r2SCAN+rVV10 predicts that USbTe in P4/nmm has a total spin moment of 2.72 μB per formula unit. r2SCAN gives TiFe2MnS4 in P-42m a total spin moment of 0.00 μB per formula unit. r2SCAN+rVV10 predicts that Ba2OTe in P4/nmm has a magnetic moment of 0.00 μB/formula unit. TM predicts that CuSmSi in P63/mmc (remark: another spin order may be lower) has a total magnetic moment of 5.40 μB/formula unit. r2SCAN+U predicts that Ni7K6F21 in R-3 (remark: the magnetic order is undecided) has a net magnetic moment of 9.00 μB per formula unit. r2SCAN+rVV10 gives Ni2SbTe2 in P63/mmc a magnetic moment per formula unit of 0.00 μB. r2SCAN+rVV10 gives Ag2BaSiSe4 in I-42m a magnetic moment of 0.00 μB per formula unit. r2SCAN+rVV10 gives Ga2SeS2 in Cmc21 a magnetic moment per formula unit of 0.00 μB. LDA gives L10 NiFe a magnetic moment of 3.15 μB/formula unit. r2SCAN+rVV10 gives Sr2InN in Pmma a magnetic moment of 0.00 μB/formula unit. WC predicts that AuIr in Pm-3m has a net magnetisation of 0.00 μB per formula unit. rVV10+U gives IrNdSi3 in I4mm (remark: other calculations of this phase find no net moment) a total spin moment of 3.05 μB/formula unit.